Within r2SCAN, the Hf2CuGe(010) surface (P2_1/m) (thickness t = 7.5 Å) is found to have a surface energy of 2.06 J m⁻².
the K2NaAgAl4S8(001) surface (P2_1/c) was studied in r2SCAN+rVV10, where its surface energy equals 0.56 J m⁻².
Within r2SCAN, the (001) surface of BiNbReO6 (P-1) (remark: may be polar) is found to have a surface energy of 1.26 J m⁻².
Within r2SCAN, the FeRh4Si2(01-12) surface (R-3m) (terminated by half a plane of Fe, with 2 Rh beneath) is found to have a surface energy of 2.08 J m⁻².
Within r2SCAN, the Sc2WOs3(11-20) surface (P-3m1) is found to have a surface energy of 2.68 J m⁻².
the rhombohedral SnTe(12-32) surface was studied in r2SCAN+rVV10, where its surface energy equals 0.40 J m⁻².
the Ni2V2O7(001) surface (P2_1/c) was studied in r2SCAN+U, where its surface energy equals 0.86 J m⁻².
the HfNb2C3(110) surface (I4/mmm) was studied in r2SCAN, where its surface energy equals 1.63 J m⁻².